Computed values

Formula  Space group  Functional  Result
Pd3Zn2Al2  R-3m  r²SCAN  ΔE_hull 68 meV/atom; cohesive energy per atom 3.86 eV/atom; DOS at E_F 0.24 per eV per atom; γ_band 3.92 mJ/(mol K²); density 7.87 g/cc
MgFeB₄  Pbam  r²SCAN  ΔE_hull 0.0 meV/atom; cohesive energy per atom 5.41 eV/atom; DOS at E_F 0.015 per eV per atom; γ_band 0.24 mJ/(mol K²); density 4.03 g/cc
Sc₄CoIn  Immm  r²SCAN  ΔE_hull 18 meV/atom; cohesive energy per atom 4.21 eV/atom; DOS at E_F 0.36 per eV per atom; γ_band 5.10 mJ/(mol K²); density 4.60 g/cc
Ba₄AgTlI₂  P2/m  r2SCAN+rVV10  ΔE_hull 61 meV/atom; cohesive energy per atom 3.13 eV/atom; DOS at E_F 0.54 per eV per atom; γ_band 10.16 mJ/(mol K²); density 5.31 g/cc; formation enthalpy with spin-orbit coupling -0.983 eV/atom
Sr3Au4Al4  Immm  r²SCAN  ΔE_hull 14 meV/atom; cohesive energy per atom 3.72 eV/atom; DOS at E_F 0.41 per eV per atom; γ_band 10.6 mJ/(mol K²); density 7.86 g/cc; formation enthalpy with spin-orbit coupling -0.696 eV/atom
Sr₃Au₃Ga₈  C2/m  r²SCAN  ΔE_hull 94 meV/atom; cohesive energy per atom 3.25 eV/atom; DOS at E_F 0.31 per eV per atom; γ_band 10.1 mJ/(mol K²); density 8.06 g/cc; formation enthalpy with spin-orbit coupling -0.524 eV/atom
Zn₄Al₃  P1̄  r²SCAN  ΔE_hull 42 meV/atom; cohesive energy per atom 2.34 eV/atom; DOS at E_F 0.28 per eV per atom; γ_band 4.62 mJ/(mol K²); density 5.34 g/cc
LaRhIrSi₂  I4̄m2  r²SCAN  ΔE_hull 0.0 meV/atom; cohesive energy per atom 6.30 eV/atom; DOS at E_F 0.37 per eV per atom; γ_band 4.40 mJ/(mol K²); density 9.23 g/cc; formation enthalpy with spin-orbit coupling -1.128 eV/atom